DFT results

Within r²SCAN, a hole trapped by its own lattice distortion in Al$_{2}$Si$_{2}$O$_{7}$ in C2/c is found to have a self-trapping energy E$_{ST}$ of 0.95 eV, an energy level above the valence band maximum of 2.47 eV, a strain energy of the distorted lattice of 1.52 eV and a hopping activation energy E$_{a}$ of 0.48 eV.
A H interstitial in chalcopyrite CdSnAs$_{2}$ (optimal growth conditions for forming the defect) was studied in r2SCAN+rVV10 with HSE06 band edges, where its formation energy at the VBM for charge state +1 equals 1.04 eV and its formation energy at the VBM for charge state 0 equals 1.31 eV.
Ba$_{6}$RhPd in P$\bar{3}$1c was studied in r²SCAN, where its saturation magnetic polarisation J$_{s}$ equals 0.015 T and its P(E$_{F}$) equals -2 %.
Within r²SCAN, Mg$_{2}$Pt$_{9}$Ge in P4/mmm is found to have a mean Bader charge on magnesium atoms of 1.66 e, a mean Bader charge on platinum atoms of -0.46 e and a mean Bader charge on germanium atoms of 0.80 e.